Computed values

Q: What does r2SCAN+rVV10 with HSE06 band edges give for MoTe2(0001) (P63/mmc)/HgCdTe2(112) (P-4m2) [zincblende (110)]?
A: The valence band step from the substrate to the film is 0.02 eV and the conduction band step from the substrate to the film is 0.79 eV.

Task: estimate the r2SCAN+rVV10 with HSE06 band edges result for TbAsO4(100) (I41/amd)/As2Te3(001) (C2/m) (remark: 4f levels left out).
Answer: valence band step from the substrate to the film -4.06 eV and conduction band step from the substrate to the film 1.28 eV

Q: What does DFT-HSE06 give for AlSb(110) (F-43m)/CuAlTe2(110) (I-42d)?
A: The valence band step from the substrate to the film is 0.35 eV.

Task: estimate the r2SCAN+rVV10 with HSE06 band edges result for GaAs(100) (F-43m)/BaTe3(001) (P-421m).
Answer: valence band step from the substrate to the film 0.488 eV and conduction band step from the substrate to the film 0.411 eV